Calculated properties

## Sr3Ta2O8 (C2/c)
DFT-r2SCAN results
electron Fröhlich coupling constant: 4.39
polaron binding energy for electrons: 298 meV
dimensionless Fröhlich hole–phonon coupling constant: 8.25
average LO phonon energy: 64 meV

## BiGeO6Sb (P-31c)
DFT-r2SCAN results
electron Fröhlich coupling constant: 1.89
polaron binding energy for electrons: 110 meV
polaron mass for electrons: 0.62 m_e
dimensionless Fröhlich hole–phonon coupling constant: 2.29
polaronic binding energy of a hole: 134 meV
polaron-renormalized hole effective mass: 1.0 m_e

## Ba8Al10O5(BO3)12 (P-1)
DFT-r2SCAN results
electron Fröhlich coupling constant: 3.21
polaron binding energy for electrons: 166 meV
polaron mass for electrons: 1.1 m_e
average LO phonon energy: 50 meV

## barium sulphite (Pm)
DFT-r2SCAN results
electron Fröhlich coupling constant: 8.65
average LO phonon energy: 39 meV

## O12Te3W (P2)
DFT-r2SCAN results
electron Fröhlich coupling constant: 1.63
polaron binding energy for electrons: 124 meV
polaron mass for electrons: 0.81 m_e
average LO phonon energy: 74 meV

## CDy2N2O2 (P-3m1)
DFT-r2SCAN results
electron Fröhlich coupling constant: 2.18
polaron binding energy for electrons: 142 meV
polaron mass for electrons: 1.1 m_e
dimensionless Fröhlich hole–phonon coupling constant: 5.37
polaronic binding energy of a hole: 365 meV
average LO phonon energy: 62 meV

## MgCdSn2P4 (I-4)
r2SCAN+rVV10 and r2SCAN results
electron Fröhlich coupling constant: 0.155
polaron binding energy for electrons: 6.4 meV
polaron mass for electrons: 0.13 m_e
dimensionless Fröhlich hole–phonon coupling constant: 0.307
polaronic binding energy of a hole: 13 meV
average LO phonon energy: 41 meV

## Ca2O8Sn3 (C2/m)
DFT-r2SCAN results
electron Fröhlich coupling constant: 1.57
polaron binding energy for electrons: 110 meV
polaron mass for electrons: 0.50 m_e
dimensionless Fröhlich hole–phonon coupling constant: 6.98
average LO phonon energy: 69 meV